Calculated properties

We ran r²SCAN+rVV10 shifted to the HSE06 gap on C₂₄H₃₂CdN₄O₁₄S₂ (P1̄) and found that its principal index of refraction at λ = 589 nm with vibration direction 24° from c is 1.55, its 589 nm refractive index along an indicatrix axis inclined at 29° to a is 1.81 and its principal refractive index at 589 nm (47° from b) is 1.94.

When SrZnF6 (P-1) is calculated with r²SCAN shifted to the HSE06 gap, the principal index of refraction at λ = 589 nm with vibration direction 42° from c is 1.61, the principal refractive index at 589 nm (22° from b) is 1.81 and the 589 nm refractive index along an indicatrix axis inclined at 28° to a is 2.76.

When Cs₂NaBAs₂ (C2/m) is calculated with r²SCAN+rVV10 shifted to the HSE06 gap, the b-axis refractive index at 589 nm is 2.21, the principal index of refraction at λ = 589 nm with vibration direction 49° from c is 2.80 and the 589 nm refractive index along an indicatrix axis inclined at 20° to a is 2.91.

When BaPbI4 (C2/m) is calculated with r²SCAN shifted to the HSE06 gap + SOC, the principal refractive index at 589 nm (axis close to the bc-plane normal) is 2.29, the principal index of refraction at λ = 589 nm with vibration direction 8° from c is 2.35 and the b-axis refractive index at 589 nm is 2.42.

When Ca₂LaPaN₄ (P2/m) is calculated with r²SCAN shifted to the HSE06 gap, the refractive index n at 589 nm for polarisation normal to (100) is 2.64, the b-axis refractive index at 589 nm is 2.86 and the nc(589 nm) is 2.87.

When InNb₃(PO₄)₆ (R3) is calculated with r²SCAN shifted to the HSE06 gap, the ordinary refractive index at 589 nm is 1.82 and the nc(589 nm) is 1.81.

When Ac2ONI (I-4m2) is calculated with r²SCAN+rVV10 shifted to the HSE06 gap, the ordinary refractive index at 589 nm is 2.42 and the nc(589 nm) is 2.32.

We ran r²SCAN shifted to the HSE06 gap on NaGeOsO₅ (C2/c) and found that its refractive index n at 589 nm for polarisation normal to (100) is 2.24, its b-axis refractive index at 589 nm is 2.27 and its nc(589 nm) is 3.83.

When Bi₂CdHfO₆ (R3) is calculated with r²SCAN shifted to the HSE06 gap, the ordinary refractive index at 589 nm is 2.37 and the nc(589 nm) is 2.29.

When GeSbP (Pm) is calculated with r²SCAN+rVV10 shifted to the HSE06 gap, the principal index of refraction at λ = 589 nm with vibration direction 30° from c is 4.46, the 589 nm refractive index along an indicatrix axis inclined at 41° to a is 4.32 and the b-axis refractive index at 589 nm is 4.50.

When C₇H₅ClN₄ (P1̄) is calculated with r²SCAN+rVV10 shifted to the HSE06 gap, the n(589 nm, E nearly ⊥ ac) is 1.53, the 589 nm refractive index along an indicatrix axis inclined at 10° to a is 1.89 and the index of refraction at 589 nm almost perpendicular to the ab-plane is 2.18.

When Cs2EuBr4 (I4/mmm) is calculated with r²SCAN+rVV10 shifted to the HSE06 gap, the ordinary refractive index at 589 nm is 1.68 and the nc(589 nm) is 1.66.